Calculated properties

Sr2LuTaO6 [C2/m] / r2SCAN meta-GGA / cell volume 277.0 Å³ / number of formula units Z 2
Zn3Se2S [Imm2] / DFT-LDA / cell volume (Z = 2) 252.9 Å³
hexagonal SnGe [No. 194] / GFN1-xTB (tight binding) / cell volume 85.55 Å³ / number of formula units Z 2
stannite-type SnZnCu2Se4 / GGA-PBEsol / cell volume 362.3 Å³ / number of formula units Z 2
alpha-MnS / GGA-PBE (remark: not the ground state) / cell volume (Z = 4) 131.6 Å³
rhombohedral AcAuO2 [No. 166] / r²SCAN+rVV10 / cell volume (hexagonal axes) 250.8 Å³ / number of formula units Z 3
trigonal ordered MgSe0.5Te0.5 [No. 156] / GGA-PBEsol / cell volume (4 atoms) 118.3 Å³ / volume per atom 29.57 Å³
triclinic CoMn2Ti3P6O24 [No. 1] / r²SCAN+U / cell volume 445.3 Å³ / number of atoms in the cell 36
LuV2B6 [P6/mmm] / r2SCAN meta-GGA / cell volume 78.48 Å³ / number of formula units Z 1
orthorhombic Th2P2Te [No. 62] / r2SCAN meta-GGA / cell volume 538.8 Å³ / number of atoms in the cell 20
MgIn2Te4 [I4/m] / HSE06 hybrid DFT / cell volume (14 atoms) 505.2 Å³
orthorhombic Ga4Pt4La3 [No. 71] / r2SCAN meta-GGA / cell volume (22 atoms) 450.3 Å³ / volume per atom 20.47 Å³